crystal  symmetry  system  method  edge ratio ν_high/ν_low of the lowest-lying vibrational band gap predicted by an ML potential (1 for a gapless spectrum)  zero-point vibrational energy (ZPVE) from a machine-learning interatomic potential [meV per atom]  vibrational entropy at 298 K from a machine-learning potential [J/(mol K)]  Ba phonon band center (MLIP) [cm-1]  one-dimensional root-mean-square displacement of barium at 298 K (MLIP) [angstrom]
BaCuVSe4  I-4  element: Ba  a learned potential, harmonic, on a structure that the potential relaxed and DFT didn't  1.17  28.2  280.0  53  0.190